First-principles data

r²SCAN predicts that LaAg2Al3 in P6/mmm has a magnetic moment of 0.00 μB per formula unit.
r2SCAN+rVV10 gives Pm3SnSe2 in Immm (remark: 4f moments left out) a net magnetic moment of 0.00 μB per formula unit.
r2SCAN+rVV10 gives CsTl2F3 in I4/mmm a total spin moment of 0.00 μB/formula unit.
r2SCAN+rVV10 predicts that Sn2SiO4 in P-1 has a magnetic moment of 0.00 μB/formula unit.
r2SCAN+rVV10 predicts that Pt4Sn5 in P63/mmc has a magnetic moment of 0.00 μB per formula unit.
PBEsol gives Co2Ge in Pnma a total spin moment per formula unit of 0.73 μB.
r²SCAN gives MgVTeO6 in P-31c a magnetic moment of 1.00 μB per formula unit.
PBEsol gives LiFeC2O6 in R-3 (remark: not the ground state) a magnetic moment per formula unit of 5.0 μB.
PBE predicts that Sr2NbRuO6 in P4/mbm has a magnetic moment of 1.09 μB per formula unit.
PBE predicts that DyAu2Ga in P21/c (remark: 4f moments left out) has a net magnetic moment of 0.00 μB/formula unit.
r²SCAN predicts that Fe3Pd5Al in C2 has a total magnetic moment of 10.39 μB/formula unit.
WC predicts that Li2CrCoP2 in P-4m2 (remark: another spin order may be lower) has a net moment of 1.72 μB/formula unit.
r²SCAN predicts that Ba3Mo2As4 in Cm has a net magnetic moment of 0.00 μB per formula unit.
r²SCAN gives cubic K2TeCl6 in Fm-3m a magnetic moment of 0.00 μB per formula unit.
HSE06 predicts that Sr3RuFe2O9 in P4/mmm (remark: other calculations of this phase find no net moment) has a total spin moment of 11.36 μB per formula unit.
r²SCAN predicts that Sc4FeBi in C2/c has a total magnetic moment of 0.84 μB per formula unit.
r²SCAN gives MAB phase Mn2AlB2 a net moment per formula unit of 0.00 μB.
r²SCAN predicts that CaBiO(PO4) in P21/c has a total magnetic moment of 0.00 μB per formula unit.
r²SCAN predicts that FeRuSi2 in Fm-3m has a total spin moment of 0.00 μB/formula unit.
r2SCAN+rVV10 gives Sb(N3)3 in P-1 a total spin moment of 0.00 μB per formula unit.
r²SCAN predicts that Ca2PH in R-3m has a magnetic moment per formula unit of 0.00 μB.
PBEsol predicts that K2RuI6 in Fm-3m (remark: another spin order may be lower) has a total magnetic moment of 1.94 μB per formula unit.
r2SCAN+rVV10 gives Na4AlNH4 in Imm2 a magnetic moment of 0.00 μB per formula unit.
r²SCAN gives MgCoGe in P4/nmm (remark: the magnetic order is undecided) a net moment per formula unit of 0.00 μB.
r²SCAN predicts that Cu2NiAl in F-43m has a net magnetic moment of 0.00 μB per formula unit.
r²SCAN gives Gd3O4 in Pnma a total spin moment of 0.00 μB per formula unit.
r2SCAN+rVV10 gives L21 Pd2TiSn a total spin moment per formula unit of 0.00 μB.
r2SCAN+rVV10 predicts that LiNbS2 in R3m has a magnetic moment per formula unit of 0.00 μB.
r2SCAN+rVV10 predicts that Nb3P2 in P4/m has a total magnetic moment per formula unit of 0.00 μB.
r²SCAN predicts that Li2Rh3As in P4/nmm has a net moment of 0.00 μB/formula unit.
vdW-DF3-opt2 predicts that BiICl2 in C2/m has a total spin moment of 0.00 μB/formula unit.
LDA predicts that MnFeTe2 in P-3m1 (remark: another spin order may be lower) has a net moment per formula unit of 5.11 μB.